Simulation summary

MgHf5Co6 in Immm
functional: DFT-r2SCAN
site-resolved magnetic moment (Mg): -0.06 μB

MnAs2O4 in P42/mbc
functional: DFT-HSE06
computed band gap Eg: 3.32 eV

SrMg4Sn2 in P42/mnm
functional: DFT-r2SCAN
bulk modulus K: 42 GPa

Ag2CdSiTe4 in I-42m, No. 121, phosphorus substituting for silicon
functional: r2SCAN+rVV10 with HSE06 band edges
ZPL position for electron capture by a center of charge +1: 0.58 eV
Franck–Condon shift for electron capture at charge +1: 0.17 eV
mean energy of the phonons coupled to electron capture by a center of charge +1: 17 meV
Huang–Rhys factor (lower bound) for electron capture in the +1 charge state: 9.9
classical electron capture barrier ΔEb (initial charge +1): 0.24 eV
PL peak position for radiative electron capture by the +1 charge state: 0.41 eV

Cu2SiS2Te in Imm2, No. 44, under 12 GPa pressure
functional: DFT-PBEsol
frequency of the lowest Γ-point optical mode (negative values denote imaginary frequencies): 47.87 1/cm

GdRhZn in Pnma, No. 62
functional: DFT-r2SCAN
average partial charge on gadolinium by Bader partitioning: 1.47 e
average partial charge on rhodium by Bader partitioning: -1.39 e
average partial charge on zinc by Bader partitioning: -0.08 e

KNpTe2 in R-3m
functional: DFT-HSE06
computed band gap Eg: 1.18 eV

Ta4Co in I4/m, No. 87
functional: MACE-MPA-0 (machine-learned potential)
mean atomic volume: 16.6 Å³/atom